{"formula": "Hf6InGa", "sg": "#123", "xc": "DFT (r2SCAN)", "calculated band-gap energy [eV]": 0.00}
{"formula": "Zn4Sb2Te3", "sg": "#17", "xc": "evGW0", "calculated band-gap energy [eV]": 1.88}
{"formula": "ZnHg3Se2Te2", "sg": "#35", "xc": "B1WC", "remark": "doubtful: the k-mesh, or the interpolation on it, may be too coarse", "calculated band-gap energy [eV]": 0.41}
{"formula": "Hf3N4", "sg": "#62", "xc": "GW (G0W0@r2SCAN)", "calculated band-gap energy [eV]": 1.74, "experiment": "Hf3N4 (cubic (c-Hf3N4), I-43d): band gap 1.8 eV"}
{"formula": "La3BiO6", "sg": "P21/m", "xc": "hybrid DFT (HSE06)", "calculated band-gap energy [eV]": 3.93}
{"formula": "Pb2CdUO8", "sg": "Pmmm", "xc": "hybrid DFT (HSE06)", "calculated band-gap energy [eV]": 1.19}
{"formula": "HfTi2Pt9", "sg": "#123", "xc": "DFT (r2SCAN)", "calculated band-gap energy [eV]": 0.00}
{"formula": "PdAu2Zn2", "sg": "R-3m", "case": "-1.5% biaxial strain in the (0001) plane, other dimensions held", "xc": "r2SCAN+D3(BJ)", "calculated band-gap energy [eV]": 0.00}
{"formula": "Fe3Si", "sg": "P4/mmm", "xc": "DFT (r2SCAN)", "calculated band-gap energy [eV]": 0.00, "experiment": "Fe3Si (Fm-3m): band gap 0 eV (metallic, no gap)"}
{"formula": "CaAu2Sb2", "sg": "#11", "xc": "r2SCAN+rVV10", "calculated band-gap energy [eV]": 0.00}
{"formula": "BaSrC4", "sg": "#8", "case": "1 + 1 superlattice", "xc": "hybrid DFT (HSE06)", "calculated band-gap energy [eV]": 3.44}
{"formula": "PaTcO5", "sg": "#15", "xc": "hybrid DFT (HSE06)", "calculated band-gap energy [eV]": 0.54}
{"formula": "Mg2Mn2Al4Mo3O16", "sg": "#186", "xc": "hybrid DFT (HSE06)", "calculated band-gap energy [eV]": 1.96}
{"formula": "Sn2Se3S", "case": "2D slab", "xc": "DFT (LDA)", "calculated band-gap energy [eV]": 0.68}
{"formula": "CdHgZn2Te4", "sg": "Cm", "case": "+1% biaxial strain in the (001) plane, other dimensions held", "xc": "DFT-PBEsol", "calculated band-gap energy [eV]": 0.26}
{"formula": "MnFeNi4Si2", "sg": "#123", "xc": "hybrid DFT (HSE06)", "calculated band-gap energy [eV]": 0.00}